* alpha-quartz GeO₂, H–Hf complex (Hᵢ–Hf_{Ge}): hybrid DFT (HSE06) (remark: the host may rearrange around Hf_Ge–H_i(-1)) metastable transition level ε(-1/0) measured from the VBM 3.88 eV, metastable transition level ε(-1/0) measured down from the CBM 1.59 eV